At the AM05 level, Zn4PbSeTe4 (R3m) shows an electron effective mass of 0.69 m_e. According to r2SCAN+rVV10, ZnLi2GeBr6 (P1) has a distance to the next valence band of 0.71 eV. According to r2SCAN+rVV10, TaCuF6 (C2/m) has an electron density of states mass of 8.8 m_e, an effective density of conduction states at 300 K of 6.5e+20 per cm³, a distance to the next conduction band of 0.04 eV, a hole mass of 5.1 m_e, a hole density of states mass of 7.5 m_e and an effective density of valence states at 300 K of 5.1e+20 per cm³. At the r2SCAN meta-GGA level, SnPt2BaSb (P21/m) shows a formation energy of -0.9 eV/atom.